[DFT-HSE06] hexagonal MgZnY (#189): cell volume V (Z = 3) = 219.2 Å³
[SevenNet-l3i5 (machine-learned potential)] hexagonal Cs2S (#194): cell volume V = 239.0 Å³, number of atoms in the cell = 6
[r2SCAN+rVV10] monoclinic K2Ti4O9 (#12): cell volume V (60 atoms) = 784.8 Å³
[MACE-MPA-0 (machine-learned potential)] tetragonal ScTaO4 (#119): cell volume V (Z = 2) = 162.2 Å³, volume per atom = 13.51 Å³
[optB88-vdW] rhombohedral Zn2SeTe (#160): cell volume V (hexagonal axes) = 323.9 Å³, number of formula units Z = 3
[r2SCAN+D3(BJ)-ATM] trigonal BaTlO6I (#149): cell volume V (9 atoms) = 149.5 Å³
[DFT-PBE] cubic Cs2TlAuBr6 (#225): cell volume V (Z = 4) = 1460 Å³
[DFT-PBE] wurtzite CdSe: cell volume V = 119.7 Å³, number of formula units Z = 2
[r2SCAN+D4] orthorhombic BiInS2Te (#44): cell volume V (20 atoms) = 675.2 Å³
[vdW-DF3-opt2] Mn5Si3-type Zr5Si3: cell volume V = 304.6 Å³, number of formula units Z = 2
[DFT-r2SCAN] monoclinic Ta5Zn18 (#12): cell volume V (46 atoms) = 696.9 Å³, volume per atom = 15.15 Å³
[DFT-r2SCAN] orthorhombic PtGeS (#31): cell volume V = 105.8 Å³, number of formula units Z = 2
[DFT-PBEsol] α-AgGaO2 (R-3m): cell volume V (hexagonal axes, 12 atoms) = 143.2 Å³
[PET-MAD-S 1.6 (machine-learned potential)] tetragonal Cu2ZnI4 (#121): cell volume V (14 atoms) = 434.3 Å³
[vdW-DF3-opt2] monoclinic SiSeS (#14): cell volume V = 294.1 Å³, number of formula units Z = 4
[rVV10] monoclinic MnSnSe4 (#10): cell volume V (6 atoms) = 147.6 Å³
[DFT-PBE] monoclinic LaNiGeH (#9): cell volume V = 263.4 Å³, number of formula units Z = 4
[SevenNet-0 (machine-learned potential)] hexagonal Sc2InAlO6 (#187): cell volume V = 120.5 Å³, number of atoms in the cell = 10
[r2SCAN+rVV10] RbTe6 (C2/c): cell volume V = 1002 Å³, number of formula units Z = 4
[DFT-PBEsol] cubic NaKS (#216): cell volume V = 339.5 Å³, number of atoms in the cell = 12
[BEEF-vdW] trigonal Ni2Al2Ge (#164): cell volume V = 70.23 Å³, number of formula units Z = 1
[DFT-r2SCAN] Nd8BiO4(AsO4)7 (P1): cell volume V (Z = 1) = 651.4 Å³
[DFT-r2SCAN] orthorhombic ordered RuGa0.25Al0.75 (#47): cell volume V (8 atoms) = 106.5 Å³
[r2SCAN+rVV10] Fr2NpI6 (Fm-3m): cell volume V = 1666 Å³, number of atoms in the cell = 36